alpha-bismuth sesquioxide (P2$_1$/c) was studied in vdW-DF3-opt2, where its longitudinal sound speed c$_l$ equals 3.41 km s⁻¹, its v$_T$ equals 1.85 km s⁻¹ and its Debye temperature θ$_D$ equals 238 K. Measurements on it find a Debye temperature of 316 K (α).